Simulation summary

## CsNdO2 (P6_3/mmc, #194)
r²SCAN results
isochoric heat capacity (50 K): 28.4 J/(mol K)
isochoric heat capacity (100 K): 54.0 J/(mol K)
isochoric heat capacity (200 K): 80.0 J/(mol K)
isochoric heat capacity (298 K): 89.6 J/(mol K)
isochoric heat capacity (600 K): 97.2 J/(mol K)
isochoric heat capacity (1000 K): 98.8 J/(mol K)

## Sc3MgZn8 (R3m, #160)
r²SCAN results
energy above hull: 15 meV/atom
cohesive energy: 2.47 eV/atom
states at Fermi level: 0.49 per eV per atom
unenhanced Sommerfeld coefficient: 13.9 mJ/(mol K²)
density: 5.75 g/cm³

## BaLaCuO4 (I4mm, #107)
r²SCAN results
vibrational entropy (50 K): 13.3 J/(mol K)
vibrational entropy (100 K): 48.3 J/(mol K)
vibrational entropy (200 K): 119.0 J/(mol K)
vibrational entropy (298 K): 175.0 J/(mol K)
vibrational entropy (600 K): 287.0 J/(mol K)
vibrational entropy (1000 K): 373.8 J/(mol K)

## TaV4B6 (Cmmm, #65)
r²SCAN results
energy above hull: 18 meV/atom
cohesive energy: 6.67 eV/atom
states at Fermi level: 0.32 per eV per atom
unenhanced Sommerfeld coefficient: 8.4 mJ/(mol K²)
density: 7.50 g/cm³
formation energy with spin-orbit coupling: -0.870 eV/atom

## Zr2PtGa8 (P4/mmm)
r²SCAN results
energy above hull: 59 meV/atom
cohesive energy: 4.11 eV/atom
states at Fermi level: 0.30 per eV per atom
unenhanced Sommerfeld coefficient: 7.8 mJ/(mol K²)
density: 8.19 g/cm³
formation energy with spin-orbit coupling: -0.488 eV/atom

## SrNiGa2 (Cmcm)
r²SCAN results
energy above hull: 22 meV/atom
cohesive energy: 3.52 eV/atom
states at Fermi level: 0.48 per eV per atom
unenhanced Sommerfeld coefficient: 4.52 mJ/(mol K²)
density: 5.91 g/cm³

## ZnScGaO4 (Imma, #74)
r²SCAN results
isochoric heat capacity (50 K): 14.7 J/(mol K)
isochoric heat capacity (100 K): 48.3 J/(mol K)
isochoric heat capacity (200 K): 104.3 J/(mol K)
isochoric heat capacity (298 K): 133.7 J/(mol K)
isochoric heat capacity (600 K): 162.4 J/(mol K)
isochoric heat capacity (1000 K): 170.1 J/(mol K)

## YNi4Sb2 (P42/mnm), (100) surface, 3.7 Å film
PBEsol+DMFT results
electronic heat capacity coefficient γ: 48.930 mJ/(mol K²)

## YCu2Sn2 (P4/nmm)
r²SCAN results
energy above hull: 48 meV/atom
cohesive energy: 4.05 eV/atom
states at Fermi level: 0.30 per eV per atom
unenhanced Sommerfeld coefficient: 3.60 mJ/(mol K²)
density: 7.44 g/cm³
formation energy with spin-orbit coupling: -0.367 eV/atom

## Ta2VSnSe8 (P3m1, #156)
PBEsol+DMFT results
electronic heat capacity coefficient γ: 25.27 mJ/(mol K²)

## Mn3Ni5 (Cmmm, #65)
r²SCAN results
vibrational entropy (50 K): 8.8 J/(mol K)
vibrational entropy (100 K): 52.0 J/(mol K)
vibrational entropy (200 K): 146.4 J/(mol K)
vibrational entropy (298 K): 216.8 J/(mol K)
vibrational entropy (600 K): 349.6 J/(mol K)
vibrational entropy (1000 K): 450.4 J/(mol K)

## Pt6Al2B (Fm-3m, #225)
r²SCAN results
energy above hull: 109 meV/atom
cohesive energy: 5.86 eV/atom
states at Fermi level: 0.46 per eV per atom
unenhanced Sommerfeld coefficient: 9.63 mJ/(mol K²)
density: 15.84 g/cm³
formation energy with spin-orbit coupling: -0.554 eV/atom